Crystal; Symmetry; Method; Result
epsilon-FeSi; #198; PET-OMat-S (machine-learned potential); "volume of the conventional unit cell 87.90 Å³; number of atoms in the cell 8; volume per atom 10.99 Å³"
NbTe5; #63; vdW-DF-cx; volume of the conventional unit cell (Z = 4) 719.5 Å³